Simulation summary

Q: What does r2SCAN+rVV10 give for a-Si₀.₆₃La₀.₃₇O₁.₁N₀.₄₇ (remark: a learned potential made the glass)?
A: The vibrational entropy S_vib at 300 K is 2.09 k_B per atom and the zero-point energy is 87.7 meV/atom.

Task: estimate the PBEsol+DMFT result for NbMoPt₆ (space group P4/mmm, tetragonal) (-1.5% biaxial strain in the (001) plane).
Answer: linear specific heat coefficient γ 41.496 mJ/(mol K²)

Task: estimate the r2SCAN meta-GGA result for Sc₄RhZn₂In (space group R-3m, rhombohedral).
Answer: energy above hull (E_hull) 19 meV/atom, atomization energy per atom 3.96 eV per atom, electronic DOS g(E_F) 0.56 per eV per atom, γ_band 10.64 mJ/(mol K²) and density ρ 5.79 g/cc

Q: What does r2SCAN+rVV10 give for PuI₂F₄ (space group P-1, triclinic)?
A: The energy above hull (E_hull) is 87 meV/atom, the atomization energy per atom is 4.15 eV per atom, the electronic DOS g(E_F) is 0.62 per eV per atom, the γ_band is 10.22 mJ/(mol K²), the density ρ is 6.07 g/cc and the heat of formation with spin-orbit effects included is -2.716 eV per atom.